β1-F6K2Th | r2SCAN with spin–orbit coupling | hole-band spin splitting 29 meV | conduction-band spin splitting 0.00 meV
Cr7Se8 in C2/m | DFT-r2SCAN | bulk modulus B 78 GPa
SrAuF6 in P-1 | DFT-r2SCAN | Sr-projected mean phonon frequency 105 cm^-1 | Au-projected mean phonon frequency 169 cm^-1 | F-projected mean phonon frequency 292 cm^-1
hexagonal As2IrZr6 in P-62m | DFT-r2SCAN | avg. Bader vol. (Zr) 17.0 Å3 | avg. Bader vol. (Ir) 27.5 Å3 | avg. Bader vol. (As) 25.6 Å3